First-principles data

crystal  space group  method  result
HfZrTiO6  I4mm  RPA@r²SCAN  formation enthalpy -3.4 eV/atom
Pd5SbAs  P4/mmm, no. 123  r2SCAN  Sb-site Vzz 2.15 ×10²¹ V/m²; EFG asymmetry parameter η at the Sb site 0.00; modulus of the antimony nuclear quadrupole coupling e²Qq/h 28.2 MHz; highest nuclear quadrupole resonance frequency of antimony 8.45 MHz; As-site Vzz 2.21 ×10²¹ V/m²; EFG asymmetry parameter η at the As site 0.00
Li3Be2(PO4)F4  I-4  an optimally tuned hybrid  calculated energy gap 11.5 eV
rubidium lanthanum thorium sulfide (Rb2LaThS4)  P2/m, no. 10  r²SCAN+rVV10  intensity reflection coefficient at 450 nm 14 %; intensity reflection coefficient at 550 nm 12 %; intensity reflection coefficient at 633 nm 15 %; intensity reflection coefficient at 650 nm 14 %